Simulation summary

* Hf3SbS in P4/nmm: r²SCAN+D4 total magnetic moment per atom 0.0 μB/atom
* CoRhF₆ (cobalt rhodium fluoride) in P1̄, #2: r²SCAN+U total magnetic moment per atom 0.0 μB/atom
* Na₃Sr(O₂)₄ in Fmmm, #69: r2SCAN total magnetic moment per atom 0.2 μB/atom
* LiNiF4 in C2/m: r²SCAN+U total magnetic moment per atom 0.0 μB/atom
* intermetallic K₂PbBi₂ in C2/m, #12: r²SCAN+rVV10 total magnetic moment per atom 0.0 μB/atom
* UNi₆Ge₆ (uranium nickel germanide) in P6/mmm, #191: PBEsol total magnetic moment per atom 0.2 μB/atom
* CaFe2SiC in Cmcm: r2SCAN total magnetic moment per atom 0.0 μB/atom
* ordered CoSn₀.₀₆₂₅Si₀.₉₃₇₅ in Fm3̄m, #225: r2SCAN total magnetic moment per atom 0.4 μB/atom
* NdCuO3 in Pnma: r²SCAN+U (remark: 4f moments left out) total magnetic moment per atom 0.0 μB/atom
* HfTi₂TaN₄ (hafnium titanium tantalum nitride) in P4/mmm, #123: r2SCAN total magnetic moment per atom 0.0 μB/atom
* YFeSc₂O₆ (yttrium iron scandium oxide) in P6₃/mmc, #194: r²SCAN+U total magnetic moment per atom 0.0 μB/atom
* hcp Gd in P63/mmc: PBE (remark: in its own antiferromagnetic order) total magnetic moment per atom 0.0 μB/atom [expt.: saturation moment per atom = 7.56 μB (hcp, 0 K)]
* ZnBe₄Te₅ (zinc beryllium telluride) in I4̄m2, #119: r²SCAN+rVV10 total magnetic moment per atom 0.0 μB/atom
* La₂NiInO₆ (lanthanum nickel indium oxide) in P1̄, #2: r²SCAN+U (remark: the magnetic order is undecided) total magnetic moment per atom 0.1 μB/atom
* Mg₃TiNi₈Ge₄ (magnesium titanium nickel germanide) in Pm3̄m, #221: r2SCAN total magnetic moment per atom 0.0 μB/atom
* intermetallic YNiBe₂ in R3̄m, #166: r2SCAN total magnetic moment per atom 0.0 μB/atom